DFT results

formula & symmetry & system & theory & remark & surface formation energy [J m⁻²] \\
\hline
ScAlO$_{3}$ perovskite(1 0 0) slab & Pnma & - & r²SCAN & - & 1.82 \\
tetragonal Ru$_{2}$Si$_{3}$(1 1 2) slab & - & - & r²SCAN & - & 2.11 \\
tetragonal Sr$_{2}$TiVN$_{4}$(1 1 0) slab & P4mm & - & r²SCAN & - & 1.15 \\
tetragonal PbMg$_{3}$Ga$_{8}$Sn$_{4}$N$_{16}$(1 0 1) slab & I-4m2 & - & r²SCAN & may be polar & 1.46 \\
TiIr2 & C2/m & (310) surface & r²SCAN & - & 2.44 \\
monoclinic RuAsSe(1 0 0) slab & P2$_{1}$/c & 11.2 Å thick & PBEsol & - & 1.19 \\
orthorhombic EuNiGe$_{2}$(0 0 1) slab & Cmcm & outermost layer EuNiGe$_{2}$, subsurface EuNiGe$_{2}$ & r²SCAN & - & 1.08 \\
hexagonal Mg$_{2}$Ni(11-21) slab & P6$_{2}$22 & ISPIN = 1 & r²SCAN & - & 1.24 \\